Calculated properties

hexagonal La2O2S was studied in DFT-PBEsol, where its a equals 4.016 Å, its cell length c equals 6.872 Å, its density equals 5.916 g/cm3, its average nearest-neighbor distance equals 2.520 Å and its average bond length from S to its 6 closest atoms equals 3.011 Å. Experiment gives La2O2S (P-3m1) a = 4.051, c = 6.943 Å (hexagonal) and a density of 5730 kg/m³.